Calculated properties

Mn₂PPd₈ (Immm, #71) | r2SCAN | dNN(Pd–P) 2.27 angstrom | dNN(Mn–Pd) 2.71 angstrom | dNN(Pd–Pd) 2.71 angstrom
C₂HfW₂ (R3̄m, #166) | WC | electronic DOS in a window of about ±0.2 eV centered on the Fermi energy 0.440 states/eV per atom
Al₄Ge₂La₂Pd (I4/mmm, #139) | r2SCAN | volume-normalised absorption cross-section of a small spherical particle in water over 400–700 nm 11 μm²/μm³ | volume-normalised absorption cross-section of a small spherical particle in water over 700–1350 nm 5.8 μm²/μm³
SnGe3C2 (P3m1), at 5 GPa | PBEsol (remark: without LO-TO splitting) | ω_max(Γ) 667 cm-1
L12 CuPd₃ | r2SCAN | modulus of rigidity 53.0 GPa | modulus of elasticity in tension 145 GPa | Poisson's ratio σ 0.37 | mass per unit volume 11.3 g/cc | K 180 GPa | universal anisotropy index A^U 0.98
O₆PuRb₅ (C2/m, #12) | r2SCAN+U | formation energy per atom -2.04 eV atom⁻¹
LiTe₂Y (P4/mmm, #123) | PBEsol | lowest ω_opt(Γ) (< 0 if imaginary) 26.86 cm-1
copper molybdate (P1̄, #2) | r2SCAN+U | average Bader volume of Cu 9.3 Å^3 | average Bader volume of Mo 9.5 Å^3 | average Bader volume of O 14.1 Å^3
Hg₄PbTe₅ (R3̄m, #166) | r2SCAN | formation energy per atom -0.13 eV atom⁻¹
Ba₂Cu₃NdO₆ (P4/mmm, #123) | r2SCAN+U | principal EFG component Vzz at the Ba site 14.1 ×10²¹ V/m² | asymmetry parameter of the electric field gradient at Ba 0.00 | magnitude of the Ba quadrupole coupling constant 80.3 MHz | frequency of the uppermost Ba NQR line 40.1 MHz
ClO₂PbPr (P2₁/m, #11) | r2SCAN | dNN(Pb–O) 2.33 angstrom | dNN(Pr–O) 2.33 angstrom | dNN(Pr–Cl) 2.95 angstrom
CuIn₄IrSc₂ (Amm2, #38) | r2SCAN | 5s-projected electron count per In site in the occupied bands 1.1 | band center ε_5s − EF of occupied In states -6.22 eV | 5p-projected electron count per In site in the occupied bands 2.4 | band center ε_5p − EF of occupied In states -3.22 eV